Simulation summary

| formula | symmetry | method | result |
|---|---|---|---|
| SrRuPdAs2 | I-4m2 | DFT-r2SCAN | ε2^inter(0.5 eV) 47; ε2^inter(0.75 eV) 25; ε2^inter(1 eV) 19; ε2^inter(1.25 eV) 14; ε2^inter(1.5 eV) 13; ε2^inter(2 eV) 12 |
| Ta₂RhS₆ | C2/m | r2SCAN+rVV10 | ε2^inter(3 eV) 7.3; ε2^inter(5 eV) 8.4 |
| La₆RuPdPt₂ | R3 | DFT-r2SCAN | ε2^inter(0.5 eV) 58; ε2^inter(0.75 eV) 42; ε2^inter(1 eV) 35; ε2^inter(1.25 eV) 28; ε2^inter(1.5 eV) 23; ε2^inter(2 eV) 16 |
| ordered W₀.₅Mo₀.₅Rh₃ | P6̄m2 | DFT-r2SCAN | ε2^inter(0.5 eV) 59; ε2^inter(0.75 eV) 50; ε2^inter(1 eV) 43; ε2^inter(1.25 eV) 38; ε2^inter(1.5 eV) 48; ε2^inter(2 eV) 51 |
| Pd₃Bi₂S₂ | I2₁3 | DFT-r2SCAN | ε2^inter(3 eV) 14; ε2^inter(5 eV) 5.4 |
| Ga3AsTe3 | Cm | r2SCAN+rVV10 | ε2^inter(0.5 eV) 0.41; ε2^inter(0.75 eV) 0.60; ε2^inter(1 eV) 1.1; ε2^inter(1.25 eV) 1.6; ε2^inter(1.5 eV) 1.9; ε2^inter(2 eV) 4.4 |
| Pd₂Ag₂Ga₇ | C2/m | DFT-r2SCAN | ε2^inter(3 eV) 14; ε2^inter(5 eV) 5.8 |
| Sc₂ZnAl₃ | P6₃/mmc | DFT-r2SCAN | ε2^inter(3 eV) 15; ε2^inter(5 eV) 10 |
| La2Rh3PdGa4 | P-4m2 | DFT-r2SCAN | ε2^inter(3 eV) 11; ε2^inter(5 eV) 6.0 |
| ordered Y₃SiSe₀.₅S₁.₅ | C2/m | DFT-r2SCAN | ε2^inter(3 eV) 7.1; ε2^inter(5 eV) 6.1 |
| HoPt₂ | Fd3̄m | DFT-r2SCAN | ε2^inter(0.5 eV) 43; ε2^inter(0.75 eV) 69; ε2^inter(1 eV) 33; ε2^inter(1.25 eV) 26; ε2^inter(1.5 eV) 17; ε2^inter(2 eV) 25 |
| NbVW₄ | P4/mmm | DFT-r2SCAN | ε2^inter(3 eV) 21; ε2^inter(5 eV) 23 |
| Sr₂P₃ | Pnna | DFT-r2SCAN | ε2^inter(3 eV) 7.4; ε2^inter(5 eV) 8.5 |
| SrAgSi | P6̄m2 | DFT-r2SCAN | ε2^inter(3 eV) 2.9; ε2^inter(5 eV) 5.4 |
| Ti₆CO₂ | Pnnm | DFT-r2SCAN | ε2^inter(3 eV) 14; ε2^inter(5 eV) 7.1 |
| Hf₃Zr₃ZnSb₂ | P6̄2m | DFT-r2SCAN | ε2^inter(0.5 eV) 34; ε2^inter(0.75 eV) 29; ε2^inter(1 eV) 24; ε2^inter(1.25 eV) 25; ε2^inter(1.5 eV) 27; ε2^inter(2 eV) 19 |
| PuPdPt₂ | P4/mmm | DFT-r2SCAN | ε2^inter(0.5 eV) 63; ε2^inter(0.75 eV) 32; ε2^inter(1 eV) 11; ε2^inter(1.25 eV) 7.6; ε2^inter(1.5 eV) 9.1; ε2^inter(2 eV) 24 |
| Ca₂Mg₂In₂N | I4₁/amd | DFT-r2SCAN | ε2^inter(3 eV) 15; ε2^inter(5 eV) 3.7 |
| Sc₅Co₄Pt | P4/mmm | DFT-r2SCAN | ε2^inter(3 eV) 16; ε2^inter(5 eV) 10 |
| Ca₃PtZn₃ | C2/m | DFT-r2SCAN | ε2^inter(0.5 eV) 96; ε2^inter(0.75 eV) 42; ε2^inter(1 eV) 30; ε2^inter(1.25 eV) 21; ε2^inter(1.5 eV) 16; ε2^inter(2 eV) 10 |
| Ta₂RhSe₆ | C2/m | r2SCAN+rVV10 | ε2^inter(0.5 eV) 20; ε2^inter(0.75 eV) 6.2; ε2^inter(1 eV) 5.8; ε2^inter(1.25 eV) 5.1; ε2^inter(1.5 eV) 4.3; ε2^inter(2 eV) 5.9 |
| PtSb₂ | Pnnm | DFT-r2SCAN | ε2^inter(3 eV) 24; ε2^inter(5 eV) 8.6 |
| SrRhZnIn | R3m | DFT-r2SCAN | ε2^inter(3 eV) 4.7; ε2^inter(5 eV) 4.0 |
| WMo₅ | Cmmm | DFT-r2SCAN | ε2^inter(0.5 eV) 26; ε2^inter(0.75 eV) 23; ε2^inter(1 eV) 22; ε2^inter(1.25 eV) 19; ε2^inter(1.5 eV) 21; ε2^inter(2 eV) 30 |
| Zr3B4 | Immm | DFT-r2SCAN | ε2^inter(0.5 eV) 24; ε2^inter(0.75 eV) 24; ε2^inter(1 eV) 24; ε2^inter(1.25 eV) 19; ε2^inter(1.5 eV) 18; ε2^inter(2 eV) 14 |
| Ni₅Si₂ | C2/c | DFT-r2SCAN | ε2^inter(3 eV) 9.4; ε2^inter(5 eV) 8.1 |
| Tb₂AuAl₆Si₄ | R3̄m | DFT-r2SCAN | ε2^inter(0.5 eV) 18; ε2^inter(0.75 eV) 20; ε2^inter(1 eV) 15; ε2^inter(1.25 eV) 13; ε2^inter(1.5 eV) 17; ε2^inter(2 eV) 21 |
| Fe₅Co₃ | R3̄m | DFT-r2SCAN | ε2^inter(0.5 eV) 15; ε2^inter(0.75 eV) 31; ε2^inter(1 eV) 36; ε2^inter(1.25 eV) 23; ε2^inter(1.5 eV) 20; ε2^inter(2 eV) 20 |
| Mg6Pd5In | Immm | DFT-r2SCAN | ε2^inter(3 eV) 7.3; ε2^inter(5 eV) 4.0 |
| BaYGa | P4/nmm | DFT-r2SCAN | ε2^inter(0.5 eV) 18; ε2^inter(0.75 eV) 15; ε2^inter(1 eV) 23; ε2^inter(1.25 eV) 19; ε2^inter(1.5 eV) 15; ε2^inter(2 eV) 21 |
| Zr₄SbN₂S | P6̄m2 | DFT-r2SCAN | ε2^inter(0.5 eV) 50; ε2^inter(0.75 eV) 46; ε2^inter(1 eV) 32; ε2^inter(1.25 eV) 31; ε2^inter(1.5 eV) 30; ε2^inter(2 eV) 21 |
| ordered Ga₀.₅Al₀.₅Bi | R3m | r2SCAN+rVV10 | ε2^inter(0.5 eV) 4.5; ε2^inter(0.75 eV) 4.9; ε2^inter(1 eV) 6.5; ε2^inter(1.25 eV) 12; ε2^inter(1.5 eV) 21; ε2^inter(2 eV) 14 |